DFT results

AgGeSbO5 in C2/c was studied in r2SCAN, where its bulk modulus B_0 equals 117 GPa. Ga4Ir5Y2 in Fmmm was studied in r2SCAN, where its resistivity–mean free path product along the worst axis equals 50.4 ×10⁻¹⁶ Ω m². Within r2SCAN, Sc2Pt2Ga3Sn in Cm is found to have a reflectivity for light of wavelength 450 nm of 50 %, a reflectivity for light of wavelength 550 nm of 53 %, a reflectivity for light of wavelength 633 nm of 55 % and a reflectivity for light of wavelength 650 nm of 55 %. Within r²SCAN with HSE06 band edges, the hydrogen interstitial in IrSbS in Pbca is found to have a zero-phonon transition energy for hole capture by the q = -1 defect of 1.41 eV, an E_rel (h⁺ capture at q = -1) of 0.34 eV, a luminescence band maximum for radiative capture of a hole by the defect with charge -1 of 1.07 eV and a luminescence band width at room temperature for capture of a hole by the defect with charge -1 of 0.43 eV. MoLiPO in Pmma was studied in OFR2 (remark: doubtful: the cell isn't fully relaxed), where its volume per atom equals 14.1 Å3/atom. Within r2SCAN, Ni3InSnS2 in R-3m is found to have a calculated band gap of 0.00 eV. Ca9O2F14 in P-3 was studied in r2SCAN, where its m*_DOS (electrons) equals 0.62 m_e, its electron effective density of states (Nc) at room temperature equals 1.2e+19 per cm³, its energy difference between the first and second conduction bands equals 0.95 eV, its hole effective mass equals 26 m_e, its hole DOS effective mass equals 24 m_e and its effective density of states in the valence band at room temperature equals 3e+21 per cm³. Within LAK, hexagonal yttrium orthoaluminate in P63/mmc is found to have a calculated band gap of 4.50 eV. Zinc substituting for aluminum in ordered In0.5Al0.5N in Pna21 was studied in the study of a defect in HSE06 (with r²SCAN's lattice and size correction), where its HSE06 defect acceptor level above the VBM equals 0.85 eV and its ionisation energy of the defect's deepest level with respect to the nearer band edge (HSE06) equals 0.85 eV. Within r2SCAN, a (101) slab of Ni2Mg3 in P42/mnm (remark: on (101), next to Ni) is found to have a dissociative chemisorption energy of H2 with fragments on neighbouring sites at the r²SCAN level of -1.45 eV. moganite (silica) in C2/c was studied in HSE06, where its calculated band gap equals 7.77 eV. Experiment gives SiO2 (phase not stated) a band gap of 8.95 eV. silicon monotelluride in C2 (+1% uniaxial strain along [100]) was studied in r²SCAN+D3(BJ), where its E_strain equals 0.216 meV/atom and its σ_uniaxial (tensile > 0) equals 0.216 GPa. SrBa4O4 in I4/m was studied in r2SCAN, where its width of the transparency window above the lowest plasmon equals 0.00 eV, its width of the photon-energy range with indefinite permittivity equals 0.14 eV, its CIE 1976 a,b chroma equals 9, its lightness in CIE L*a*b* colour space equals 43, its red–green coordinate a* equals -8 and its CIE 1976 colour parameter b* equals 5. Within r²SCAN+U, Ni3ZnO7 in R-3 (at 600 K) is found to have a cubic anharmonic force as a percentage of the harmonic force at classical thermal displacements of 18, a four-phonon share of heat-carrying phonon scattering in per cent of 10 and a Wigner coherence term as a percentage of total κ_L of 5. Within r²SCAN+rVV10, AlCd2AsS2 in R3m is found to have an E_f of -0.74 eV/atom. Tungsten substituting for indium in indium gallium zinc oxide in R3m was studied in HSE06 (remark: further charges may be stable), where its E_rel (h⁺ capture at q = +2) equals 0.94 eV, its ⟨ħω⟩ (h⁺ capture, initial q = +2) equals 73 meV and its lower bound on the HR factor for hole capture at charge +2 equals 12.8. Within r²SCAN+rVV10, Ba3Sn2S7 in P21/c is found to have an elastic constant C44 of 18.9 GPa, an elastic constant C55 of 15.1 GPa, an elastic constant C66 of 16.4 GPa, an elastic constant C15 of 2.3 GPa, an elastic constant C25 of -5.5 GPa and an elastic constant C35 of -5.7 GPa. the interface between Cu(111) and TiO2(001) (anatase structure) was studied in r²SCAN+rVV10 with HSE06 band edges, where its Schottky barrier to the conduction band equals 0.167 eV. Within r²SCAN+rVV10, Bi2Ba6SbAt3 in C2/m is found to have an occupation n_5s per Sb atom of 1.8, an occupied Sb 5s band center relative to the valence band maximum of -7.35 eV, an occupation n_5p per Sb atom of 5.0, an occupied Sb 5p band center relative to the valence band maximum of -0.52 eV, an occupation n_6p per At atom of 5.7 and an occupied At 6p band center relative to the valence band maximum of -3.44 eV. Ir3NiSb12 in R-3 was studied in r²SCAN+rVV10, where its average Bader volume of Ni equals 14.3 Å^3, its average Bader volume of Ir equals 22.6 Å^3 and its average Bader volume of Sb equals 26.1 Å^3. ordered Al0.5In0.5GaS2Se in P1 (+0.8% uniaxial strain along [010]) was studied in MACE-MPA-0 (machine-learned potential), where its volume per atom equals 25.3 Å3/atom. N on Te's site in MgCdTe2 in R3m (site 3a at 0 0 0.37, in the growth that favours it most) was studied in r²SCAN+rVV10 with HSE06 band edges, where its E_form (E_F at midgap) equals 1.89 eV. Within r2SCAN, ordered Si0.375Ge0.625O2 in P1 (at 3 GPa) is found to have a calculated smallest valence-to-conduction band gap at the same k-point of 4.900 eV. Within r²SCAN+rVV10, orthorhombic BaTiO3(010) covered by rhombohedral Bi(0001) is found to have a closest atomic contact across the interface of 3.03 Å and an interface dipole potential step ΔV of 0.18 eV.